First-principles data

Task: estimate the HSEsol result for Ag1 Cu2 Ru1 in F-43m, No. 216 (remark: another spin order may be lower).
Answer: total magnetic moment 2.14 μB/formula unit

Q: What does PBE give for Fe2CoNi in I4/mmm?
A: The magnetic moment per formula unit is 7.32 μB.

Q: What does PBE give for Cr1 Ga1 Se2 in R-3m, No. 166?
A: The magnetic moment is 3.1 μB per formula unit.

Q: What does r2SCAN+SOC give for Co2 Ga1 Sc3 in P4/mmm, No. 123 (remark: other calculations of this phase find no net moment)?
A: The net magnetic moment is 1.08 μB per formula unit.

Q: What does PBE give for Fe6 Ge3 Lu1 Si3 in P-6m2, No. 187 (remark: another spin order may be lower)?
A: The total magnetic moment per formula unit is 6.70 μB.

Task: estimate the PBEsol result for Ge5 Ni4 Zn3 in P-43m, No. 215.
Answer: net magnetic moment 0.00 μB/formula unit

Task: estimate the r2SCAN result for Mo3 S8 V1 in P-6m2, No. 187 (remark: the magnetic order is undecided).
Answer: magnetic moment per formula unit 0.99 μB

Q: What does r2SCAN+rVV10 give for In1 Lu1 Te2 in R-3m, No. 166?
A: The net moment is 0.00 μB/formula unit.

Q: What does r2SCAN+rVV10 give for LaVS4 in P-1?
A: The magnetic moment per formula unit is 0.00 μB.

Q: What does PBE give for Ca6 Co1 O12 Pd1 Ti2 in R32, No. 155 (remark: doubtful: a missing or small moment may come from starting with too little spin, or none; another spin order may be lower)?
A: The magnetic moment is 3.39 μB per formula unit.

Task: estimate the r2SCAN result for As1 Ca2 O6 Sc1 in R-3, No. 148.
Answer: magnetic moment 0.00 μB per formula unit

Q: What does r2SCAN give for La2FeGe4 in Amm2 (remark: other calculations of this phase find no net moment)?
A: The M_tot is 2.67 μB per formula unit.

Q: What does r2SCAN give for La2 Sn1 Te3 in P-4m2, No. 115?
A: The net moment per formula unit is 0.00 μB.

Task: estimate the PBE+U result for Bi6 Fe2 O18 Ti3 in Cm, No. 8.
Answer: magnetic moment 0.00 μB per formula unit

Q: What does r2SCAN give for Co3 Zr1 in R-3m, No. 166?
A: The total magnetic moment is 3.7 μB/formula unit.

Q: What does r2SCAN+rVV10 give for Be2 H1 P1 in P2₁/m, No. 11?
A: The net moment per formula unit is 0.00 μB.

Task: estimate the r2SCAN+rVV10 result for Sr3O2(OH)2 in R-3m.
Answer: magnetic moment 0.00 μB per formula unit

Task: estimate the r2SCAN result for Ba1 C4 Sr1 in Cmmm, No. 65.
Answer: total magnetic moment 0.00 μB/formula unit

Q: What does r2SCAN give for NbNiIrAl in I-4m2?
A: The total magnetic moment is 1.03 μB/formula unit.

Task: estimate the r2SCAN result for Cs5Rb10Cu15SbO4(AsO4)9 in Cm (remark: the magnetic order is undecided).
Answer: M_tot 2.00 μB per formula unit

Q: What does r2SCAN give for Ca1 Mn2 Sn2 in I4/mmm, No. 139 (remark: not the ground state)?
A: The magnetic moment per formula unit is 7.17 μB.

Task: estimate the r2SCAN0 result for SrMg2O3 in Immm.
Answer: net magnetic moment 0.00 μB per formula unit

Q: What does r2SCAN+rVV10 give for Ag1 Se3 Sn2 in Immm, No. 71?
A: The net moment is 0.00 μB/formula unit.

Task: estimate the r2SCAN+rVV10 result for Ag2 I4 Zn1 in I-4, No. 82.
Answer: magnetic moment 0.00 μB/formula unit

Task: estimate the r2SCAN result for Al3 O5 in Immm, No. 71.
Answer: total magnetic moment 0.00 μB/formula unit

Q: What does r2SCAN give for B18 Co1 W5 in P3m1, No. 156?
A: The total spin moment per formula unit is 0.00 μB.

Q: What does PBE give for Cr1 La1 O3 in P6₃/mmc, No. 194 (remark: another spin order may be lower)?
A: The magnetic moment is 3.0 μB/formula unit.

Task: estimate the r2SCAN+rVV10 result for Nb2 Pd1 in Fmmm, No. 69.
Answer: magnetic moment 0.00 μB per formula unit

Q: What does r2SCAN+rVV10 give for Rb3Y2US6 in C2/m?
A: The magnetic moment per formula unit is 3.0 μB.

Q: What does PBEsol give for Li1 Mg14 Ti1 in Amm2, No. 38 (remark: another spin order may be lower)?
A: The net magnetic moment is 0.68 μB/formula unit.

Task: estimate the PBE result for C2 Fe4 Ir1 Sc3 in P4/mbm, No. 127 (remark: another spin order may be lower).
Answer: net moment per formula unit 1.22 μB

Q: What does r2SCAN+U give for Mn3 O8 Sr2 in C2/m, No. 12?
A: The M_tot is 0.00 μB per formula unit.